| Compound | Space group | Theory | Remark | Result |
|---|---|---|---|---|
| PdAgF4 | C2/m | vdW-DF-C09 | - | volume of the unit cell (Z = 2) 172.4 Å³ |
| Mn2Fe | P-3m1 | DFT-PBE | doubtful | cell volume V (3 atoms) 31.68 Å³; volume per atom 10.56 Å³ |
| Al4NiRu | R-3m | DFT-PBEsol | - | volume of the conventional unit cell (hexagonal axes, Z = 3) 282.8 Å³ |
| NaScF4 | R-3m | SevenNet-0 (machine-learned potential) | - | unit cell volume (hexagonal axes, Z = 3) 228.6 Å³ |
| Y4AuS2 | Cmcm | DFT-r2SCAN | - | volume of the conventional unit cell 677.0 Å³; number of formula units Z 4; volume per atom 24.18 Å³ |
| Cd4HgSe2Te3 | R3m | DFT-r2SCAN | - | volume of the conventional unit cell (hexagonal axes) 981.9 Å³; number of formula units Z 3 |
| α-lithia | - | DFT-PBE | - | volume of the conventional unit cell 99.03 Å³; number of atoms in the cell 12 |
| Zr4Y3LaO14 | R-3m | DFT-PBEsol | - | conventional cell volume (hexagonal axes, Z = 3) 871.7 Å³; volume per atom 13.21 Å³ |